DFT results

crystal  symmetry  system  theory  calculated direct band gap [eV]
GeTe2  Fdd2  +3% (001) biaxial strain, out-of-plane dimension fixed  HSE  1.536